Calculated properties

Compound & Space group & Functional & Remark & Result \\
\hline
In₃NbMoS₄ & P3m1, no. 156 & vdW-DF3-opt2 & - & unit cell volume 190.5 Å³; number of formula units Z 1 \\
LiGeP₂ & I4̄2d, no. 122 & WC & - & unit cell volume (16 atoms) 328.3 Å³ \\
CaMgF₄ & Cmmm, no. 65 & MACE-MPA-0 (machine-learned potential) & - & unit cell volume (12 atoms) 167.4 Å³ \\
Sr₂AlTaO₆ & P4/mmm, no. 123 & r2SCAN & - & unit cell volume 120.8 Å³; number of atoms in the cell 10; volume per atom 12.08 Å³ \\
Cu₂AgNi₃O₆ & C2/m, no. 12 & r2SCAN & doubtful & unit cell volume 238.5 Å³; number of atoms in the cell 24 \\
Zr₂GaC & P6₃/mmc, no. 194 & r2SCAN & - & unit cell volume 136.1 Å³; number of formula units Z 2 \\
Rh₅Pt & Cmmm, no. 65 & SevenNet-0 (machine-learned potential) & - & unit cell volume 173.9 Å³; number of atoms in the cell 12 \\
rutile NiF₂ & - & r2SCAN & - & unit cell volume 66.36 Å³; number of formula units Z 2 \\